Calculated properties

tetragonal PrZrGe (#139), (001) surface plane
functional: RPBE
adsorption energy of whole NH3 in RPBE: -0.51 eV